DFT results

## Y8CoCu2 [C2/m]
r2SCAN results
spontaneous magnetization: 0.038 T
P(E_F): 29 %

## Fe2MoO4 [C2/m]
r2SCAN+U results
spontaneous magnetization: 0.15 T
experiment: Fe2MoO4 (inverse spinel, Fd-3m): saturation moment per atom 0.0257 μB (0 K)

## Ni12AgSb3 [P4/mmm]
r2SCAN results
spontaneous magnetization: 0.078 T
P(E_F): -33 %

## Ba₃MnPuS₆ [R3̄c]
r2SCAN+rVV10 results
spontaneous magnetization: 0.37 T
P(E_F): 100 %

## HfCo4Ir [F-43m]
r2SCAN results
spontaneous magnetization: 1.09 T
P(E_F): -32 %

## Rb₃GdF₆ [C2/m]
r2SCAN results
spontaneous magnetization: 0.38 T

## Y₃ScC₂ [C2/m]
r2SCAN+rVV10 results
spontaneous magnetization: 0.052 T
P(E_F): -4 %

## MnRhPuO₆ [C2/c]
r2SCAN+U results
spontaneous magnetization: 0.68 T

## Fe8Pt [I4/mmm]
r2SCAN results
spontaneous magnetization: 2.37 T
P(E_F): -42 %

## CoRh₂Pt₃ [P2₁/m]
r2SCAN results
spontaneous magnetization: 0.66 T
P(E_F): -3 %

## K3MgPu2O9 [P-3m1]
r2SCAN results
spontaneous magnetization: 0.055 T

## La2Sc2Si2O [I4/mmm]
r2SCAN results
spontaneous magnetization: 0.13 T
P(E_F): 38 %

## HfMnNi₆ [P4/mmm]
r2SCAN results
spontaneous magnetization: 0.71 T
P(E_F): -51 %

## K₃CaPu₂O₉ [P3̄m1]
r2SCAN results
spontaneous magnetization: 0.050 T

## K₄NaZn₃F₁₂ [Im3̄m]
r2SCAN results
spontaneous magnetization: 0.043 T
P(E_F): -100 %

## Ca₂MnAlO₆ [P2₁/c]
r2SCAN+U results
spontaneous magnetization: 0.45 T
P(E_F): -100 %